## BiZrRuO6 [P312, No. 149], temperature: 300
DFT (PBEsol) results
PBEsol-BTE ratio of four-phonon to total scattering for heat-transporting modes at T = 300 K: 10.4 %
phonon mean free path at 50% cumulative lattice thermal conductivity at 300 K (BTE, PBEsol): 22.5 nm